1. CaMn2Si4O12 (No. 1): r2SCAN+U dE_g/dP -4.2 meV/GPa, calculated band gap volume deformation potential 0.45 eV, calculated dE_g^dir/d ln V 0.06 eV, volume dependence of the magnetic moment, ∂ln m/∂ln V 0.17, B 107 GPa
2. LiSmP4O12 (C2/c): r²SCAN (remark: 4f levels left out) dE_g/dP 64.9 meV/GPa, calculated band gap volume deformation potential -3.80 eV, calculated dE_g^dir/d ln V -3.81 eV, B 58.6 GPa
3. Al2GeTe4 (No. 82): r2SCAN+rVV10 dE_g/dP -97.9 meV/GPa, calculated band gap volume deformation potential 2.81 eV, calculated dE_g^dir/d ln V 1.70 eV, B 28.7 GPa
4. LiYbW2O8 (No. 13): r²SCAN dE_g/dP 17.8 meV/GPa, calculated band gap volume deformation potential -1.71 eV, calculated dE_g^dir/d ln V -1.71 eV, volume dependence of the magnetic moment, ∂ln m/∂ln V -0.03, B 96.0 GPa
5. Sr4MnSn3O12 (No. 229): r2SCAN+U dE_g/dP 49.7 meV/GPa, calculated band gap volume deformation potential -8.46 eV, volume dependence of the magnetic moment, ∂ln m/∂ln V 0.60, B 170 GPa
6. NdMnAsO (No. 129): r²SCAN (remark: 4f levels left out; 4f moments left out) dE_g/dP -11.2 meV/GPa, calculated band gap volume deformation potential 0.83 eV, calculated dE_g^dir/d ln V 1.06 eV, volume dependence of the magnetic moment, ∂ln m/∂ln V 0.37, B 74.7 GPa
7. BaSr2MnS4 (No. 63): r2SCAN+rVV10 dE_g/dP -56.1 meV/GPa, calculated band gap volume deformation potential 2.80 eV, calculated dE_g^dir/d ln V 2.80 eV, volume dependence of the magnetic moment, ∂ln m/∂ln V 0.09, B 50.0 GPa
8. Y2MgHfO6 (P21/c): r²SCAN dE_g/dP -10.2 meV/GPa, calculated band gap volume deformation potential 1.60 eV, calculated dE_g^dir/d ln V 0.69 eV, B 157 GPa
9. Mg3Ti9O20 (No. 1): r2SCAN+U dE_g/dP -13.5 meV/GPa, calculated band gap volume deformation potential 2.36 eV, calculated dE_g^dir/d ln V 2.85 eV, volume dependence of the magnetic moment, ∂ln m/∂ln V -0.08, B 174 GPa
10. Mg3PtO2(BO3)2 (No. 12): r²SCAN dE_g/dP 31.4 meV/GPa, calculated band gap volume deformation potential -4.78 eV, calculated dE_g^dir/d ln V -5.62 eV, B 152 GPa
11. C10H8F2O2 (No. 2): r2SCAN+rVV10 dE_g/dP -49.4 meV/GPa, calculated band gap volume deformation potential 0.72 eV, calculated dE_g^dir/d ln V 0.63 eV, B 14.6 GPa
12. InCrTaO6 (P42nm): r2SCAN+U dE_g/dP 3.0 meV/GPa, calculated band gap volume deformation potential -0.67 eV, calculated dE_g^dir/d ln V -0.82 eV, volume dependence of the magnetic moment, ∂ln m/∂ln V 0.98, B 226 GPa
13. DyCrTeO6 (No. 163): r2SCAN+U (remark: 4f levels left out; 4f moments left out) dE_g/dP 20.7 meV/GPa, calculated band gap volume deformation potential -3.34 eV, volume dependence of the magnetic moment, ∂ln m/∂ln V 0.12, B 161 GPa
14. ZnVO3F (No. 11): r²SCAN dE_g/dP -20.6 meV/GPa, calculated band gap volume deformation potential 2.53 eV, calculated dE_g^dir/d ln V 2.22 eV, B 123 GPa
15. Rb2PdSe16 (P-4b2): r2SCAN+rVV10 dE_g/dP 32.7 meV/GPa, calculated band gap volume deformation potential -0.67 eV, calculated dE_g^dir/d ln V -0.24 eV, B 20.4 GPa
16. BiSbTe2S (No. 160): r2SCAN+rVV10 dE_g/dP -129 meV/GPa, calculated band gap volume deformation potential 3.66 eV, calculated dE_g^dir/d ln V 3.66 eV, B 28.3 GPa
17. C10H7F2N3O (No. 2): r2SCAN+rVV10 dE_g/dP -186 meV/GPa, calculated band gap volume deformation potential 2.48 eV, calculated dE_g^dir/d ln V 2.71 eV, B 13.4 GPa
18. InNbB2O6 (No. 31): r²SCAN dE_g/dP -65.8 meV/GPa, calculated band gap volume deformation potential 2.57 eV, calculated dE_g^dir/d ln V 2.57 eV, B 39.0 GPa
19. CdZn3Te4 (No. 215): r2SCAN+rVV10 dE_g/dP 84.8 meV/GPa, calculated band gap volume deformation potential -4.19 eV, calculated dE_g^dir/d ln V -4.19 eV, B 49.4 GPa
20. Mg4P2O (No. 139): r²SCAN dE_g/dP 23.4 meV/GPa, calculated band gap volume deformation potential -2.12 eV, calculated dE_g^dir/d ln V -2.78 eV, B 90.6 GPa
21. FeZrCl6 (No. 15): r2SCAN+U+rVV10 dE_g/dP -41.9 meV/GPa, calculated band gap volume deformation potential 0.66 eV, calculated dE_g^dir/d ln V 0.47 eV, volume dependence of the magnetic moment, ∂ln m/∂ln V 0.00, B 15.8 GPa
22. KSmHP3O10 (No. 2): r²SCAN (remark: 4f levels left out) dE_g/dP 88.0 meV/GPa, calculated band gap volume deformation potential -3.35 eV, calculated dE_g^dir/d ln V -3.91 eV, B 38.1 GPa
23. Mn2Fe3V(PO4)6 (R3): r2SCAN+U dE_g/dP -41.5 meV/GPa, calculated band gap volume deformation potential 5.59 eV, calculated dE_g^dir/d ln V 5.70 eV, volume dependence of the magnetic moment, ∂ln m/∂ln V 0.08, B 135 GPa
24. SrY2Si3O10 (No. 11): r²SCAN dE_g/dP 50.7 meV/GPa, calculated band gap volume deformation potential -4.62 eV, calculated dE_g^dir/d ln V -4.46 eV, B 91.2 GPa